- Ru2ZnSn [No. 225]: r²SCAN plasma frequency 6.57 eV, rms Fermi velocity 5.43 ×10⁵ m/s, resistivity times mean free path 7.02 ×10⁻¹⁶ Ω m², spin polarisation of current -3 %
- Sc2HfGa6 [No. 191]: r²SCAN plasma frequency 4.73 eV, rms Fermi velocity 7.23 ×10⁵ m/s, resistivity times mean free path 16.3 ×10⁻¹⁶ Ω m², lowest plasma frequency 3.78 eV, highest plasma frequency 6.21 eV, resistivity times mean free path along best axis 9.93 ×10⁻¹⁶ Ω m²
- Sc5Hf [Amm2]: r²SCAN plasma frequency 2.78 eV, rms Fermi velocity 2.59 ×10⁵ m/s, resistivity times mean free path 17.5 ×10⁻¹⁶ Ω m², lowest plasma frequency 2.08 eV, highest plasma frequency 3.41 eV, resistivity times mean free path along best axis 11.7 ×10⁻¹⁶ Ω m²
- Fe4AuAl5 [No. 123]: r²SCAN plasma frequency 3.51 eV, rms Fermi velocity 3.85 ×10⁵ m/s, resistivity times mean free path 16.6 ×10⁻¹⁶ Ω m², lowest plasma frequency 2.20 eV, highest plasma frequency 4.00 eV, resistivity times mean free path along best axis 12.7 ×10⁻¹⁶ Ω m²
- A15 Nb3Ga: r²SCAN plasma frequency 4.58 eV, rms Fermi velocity 2.97 ×10⁵ m/s, resistivity times mean free path 7.60 ×10⁻¹⁶ Ω m²
- Pr3Pd6Sb5 [Pmmn]: r²SCAN plasma frequency 3.03 eV, rms Fermi velocity 4.27 ×10⁵ m/s, resistivity times mean free path 25.0 ×10⁻¹⁶ Ω m², lowest plasma frequency 2.46 eV, highest plasma frequency 3.88 eV, resistivity times mean free path along best axis 16.3 ×10⁻¹⁶ Ω m²
- Ca3Ir [No. 62]: r²SCAN plasma frequency 2.40 eV, rms Fermi velocity 3.87 ×10⁵ m/s, resistivity times mean free path 34.7 ×10⁻¹⁶ Ω m², lowest plasma frequency 2.26 eV, highest plasma frequency 2.56 eV, resistivity times mean free path along best axis 31.0 ×10⁻¹⁶ Ω m²
- BaPdPtIn5 [No. 44]: r²SCAN plasma frequency 4.37 eV, rms Fermi velocity 8.17 ×10⁵ m/s, resistivity times mean free path 22.3 ×10⁻¹⁶ Ω m², lowest plasma frequency 3.70 eV, highest plasma frequency 5.01 eV, resistivity times mean free path along best axis 17.2 ×10⁻¹⁶ Ω m²
- La2Mg4RhPd [No. 38]: r²SCAN plasma frequency 3.30 eV, rms Fermi velocity 4.08 ×10⁵ m/s, resistivity times mean free path 19.5 ×10⁻¹⁶ Ω m², lowest plasma frequency 2.46 eV, highest plasma frequency 3.98 eV, resistivity times mean free path along best axis 13.4 ×10⁻¹⁶ Ω m²
- Zr2Pd3Si4 [No. 64]: r²SCAN plasma frequency 3.04 eV, rms Fermi velocity 3.85 ×10⁵ m/s, resistivity times mean free path 22.4 ×10⁻¹⁶ Ω m², lowest plasma frequency 2.36 eV, highest plasma frequency 3.48 eV, resistivity times mean free path along best axis 16.6 ×10⁻¹⁶ Ω m²
- Cr3PdP4 [No. 6]: r²SCAN plasma frequency 2.63 eV, rms Fermi velocity 2.55 ×10⁵ m/s, resistivity times mean free path 20.1 ×10⁻¹⁶ Ω m², lowest plasma frequency 2.24 eV, highest plasma frequency 2.88 eV, resistivity times mean free path along best axis 15.8 ×10⁻¹⁶ Ω m²
- Ca2AuZn6 [No. 164]: r²SCAN plasma frequency 5.24 eV, rms Fermi velocity 6.29 ×10⁵ m/s, resistivity times mean free path 12.7 ×10⁻¹⁶ Ω m², lowest plasma frequency 4.84 eV, highest plasma frequency 5.42 eV, resistivity times mean free path along best axis 12.0 ×10⁻¹⁶ Ω m²